Simulation summary

- Sr2Pd4As3 (I-4m2): r²SCAN hull distance 0.0 meV atom⁻¹, E_coh per atom 4.07 eV atom⁻¹, electronic DOS g(EF) 0.37 per eV per atom, bare Sommerfeld coefficient 7.92 mJ/(mol K²), theoretical density 7.32 g/cc
- monoclinic Mg2BiO4 (No. 12): HSE06, harmonic upper edge divided by lower edge of the lowest-frequency gap in the HSE06 phonon spectrum (set to 1 without a gap) 1, HSE06 zero-point energy 61.4 meV atom⁻¹, phonon entropy at 298 K calculated with the HSE06 hybrid functional 140.0 J/(mol K)